Task: estimate the r2SCAN+rVV10 result for TlScSe4 in P4/nbm.
Answer: avg. Bader vol. (Tl) 30.8 Å3, avg. Bader vol. (Sc) 10.9 Å3 and avg. Bader vol. (Se) 26.7 Å3

Task: estimate the r2SCAN result for Sc4Co3Au in P4/mmm.
Answer: avg. Bader vol. (Sc) 10.9 Å3, avg. Bader vol. (Co) 20.9 Å3 and avg. Bader vol. (Au) 26.1 Å3

Q: What does r2SCAN+U give for yavapaiite (potassium iron(III) sulfate)?
A: The avg. Bader vol. (K) is 20.1 Å3, the avg. Bader vol. (Fe) is 7.5 Å3, the avg. Bader vol. (S) is 3.5 Å3 and the avg. Bader vol. (O) is 15.7 Å3.

Q: What does r2SCAN+rVV10 give for P2S7 in P21/c?
A: The avg. Bader vol. (P) is 10.2 Å3 and the avg. Bader vol. (S) is 28.4 Å3.

Q: What does r2SCAN+rVV10 give for 2H-molybdenum diselenide?
A: The avg. Bader vol. (Mo) is 13.8 Å3 and the avg. Bader vol. (Se) is 24.1 Å3.

Task: estimate the r2SCAN result for Hf6FeCo5 in Immm.
Answer: avg. Bader vol. (Hf) 14.1 Å3, avg. Bader vol. (Fe) 17.6 Å3 and avg. Bader vol. (Co) 17.6 Å3

Task: estimate the r2SCAN result for RuSbPo in P21/c.
Answer: avg. Bader vol. (Ru) 19.0 Å3, avg. Bader vol. (Sb) 24.4 Å3 and avg. Bader vol. (Po) 27.5 Å3

Q: What does r2SCAN give for Mg2Ru2As in P4/mbm?
A: The avg. Bader vol. (Mg) is 6.1 Å3, the avg. Bader vol. (Ru) is 25.0 Å3 and the avg. Bader vol. (As) is 20.6 Å3.

Q: What does r2SCAN give for YRuRh2Ga4 in R-3m?
A: The avg. Bader vol. (Y) is 16.2 Å3, the avg. Bader vol. (Ru) is 16.1 Å3, the avg. Bader vol. (Rh) is 19.9 Å3 and the avg. Bader vol. (Ga) is 14.5 Å3.

Task: estimate the r2SCAN result for SrPd2SnSi in P4/nmm.
Answer: avg. Bader vol. (Sr) 18.1 Å3, avg. Bader vol. (Pd) 22.5 Å3, avg. Bader vol. (Sn) 23.7 Å3 and avg. Bader vol. (Si) 16.4 Å3

Q: What does r2SCAN+rVV10 give for Tl3Sc2CrTe6 in C2/m?
A: The avg. Bader vol. (Tl) is 30.7 Å3, the avg. Bader vol. (Sc) is 12.0 Å3, the avg. Bader vol. (Cr) is 12.9 Å3 and the avg. Bader vol. (Te) is 38.9 Å3.

Q: What does r2SCAN give for Ba13Nb14O42 in P-1?
A: The avg. Bader vol. (Ba) is 21.1 Å3, the avg. Bader vol. (Nb) is 9.9 Å3 and the avg. Bader vol. (O) is 12.8 Å3.

Task: estimate the r2SCAN+U result for Mn4Nb2O9 in Cc.
Answer: avg. Bader vol. (Mn) 10.1 Å3, avg. Bader vol. (Nb) 9.2 Å3 and avg. Bader vol. (O) 12.9 Å3

Task: estimate the r2SCAN result for Sc2ZrNi4Ge2Si2 in Immm.
Answer: avg. Bader vol. (Sc) 10.3 Å3, avg. Bader vol. (Zr) 14.4 Å3, avg. Bader vol. (Ni) 13.6 Å3, avg. Bader vol. (Ge) 15.9 Å3 and avg. Bader vol. (Si) 19.2 Å3

Task: estimate the r2SCAN result for KCu2(SO4)2(OH)2 in C2/m.
Answer: avg. Bader vol. (K) 18.4 Å3, avg. Bader vol. (Cu) 9.0 Å3, avg. Bader vol. (H) 2.2 Å3, avg. Bader vol. (S) 3.5 Å3 and avg. Bader vol. (O) 14.6 Å3

Task: estimate the r2SCAN+U result for BaCrF5 in C2/c.
Answer: avg. Bader vol. (Ba) 25.1 Å3, avg. Bader vol. (Cr) 7.6 Å3 and avg. Bader vol. (F) 16.6 Å3

Task: estimate the r2SCAN+rVV10 result for Rb2KYBr6 in P21/c.
Answer: avg. Bader vol. (Rb) 29.5 Å3, avg. Bader vol. (K) 21.1 Å3, avg. Bader vol. (Y) 14.6 Å3 and avg. Bader vol. (Br) 44.3 Å3

Q: What does r2SCAN give for Cd3(BO3)(PO4) in Pna21?
A: The avg. Bader vol. (Cd) is 14.6 Å3, the avg. Bader vol. (B) is 1.7 Å3, the avg. Bader vol. (P) is 2.8 Å3 and the avg. Bader vol. (O) is 14.5 Å3.

Task: estimate the r2SCAN+rVV10 result for AuIrF6 in P-1.
Answer: avg. Bader vol. (Au) 19.0 Å3, avg. Bader vol. (Ir) 11.8 Å3 and avg. Bader vol. (F) 13.0 Å3

Q: What does r2SCAN give for BaSr8 in C2/m?
A: The avg. Bader vol. (Ba) is 53.1 Å3 and the avg. Bader vol. (Sr) is 57.1 Å3.

Task: estimate the r2SCAN result for Ca2Pt4AgGa3 in P-4m2.
Answer: avg. Bader vol. (Ca) 13.5 Å3, avg. Bader vol. (Pt) 24.8 Å3, avg. Bader vol. (Ag) 18.6 Å3 and avg. Bader vol. (Ga) 14.7 Å3

Q: What does r2SCAN give for Ba2LaAuO6 in Fm-3m?
A: The avg. Bader vol. (Ba) is 24.0 Å3, the avg. Bader vol. (La) is 16.8 Å3, the avg. Bader vol. (Au) is 11.7 Å3 and the avg. Bader vol. (O) is 13.8 Å3.

Q: What does r2SCAN give for Am2O(PO4)2 in Cmce?
A: The avg. Bader vol. (Am) is 15.7 Å3, the avg. Bader vol. (P) is 2.8 Å3 and the avg. Bader vol. (O) is 16.6 Å3.

Task: estimate the r2SCAN result for Ag5As in Cmmm.
Answer: avg. Bader vol. (Ag) 17.1 Å3 and avg. Bader vol. (As) 19.8 Å3